Computed values

r2SCAN predicts that orthorhombic Mg4YZn in Pmma, no. 51 has an Y 4d partial density of states at the Fermi level per eV per Y atom of 1.14 and a Zn 3d partial density of states at the Fermi level per eV per Zn atom of 0.005.
r2SCAN gives Mg4RhCu in I422 a shortest Mg–Cu distance of 2.69 angstrom and a shortest Mg–Rh distance of 2.69 angstrom.
r2SCAN predicts that the (20-1) surface of monoclinic B2Ba2CaO6 in C2/m, no. 12 (BO termination above Ba) has an energy of occupied surface states above the valence band maximum of 0.31 eV and a scalar surface stress ½ Tr f (positive if tensile) of 1.5 N/m.
r2SCAN predicts that the (010) surface of RuGa2 in Fddd (ending in Ga over Ru) has a WF of 4.98 eV.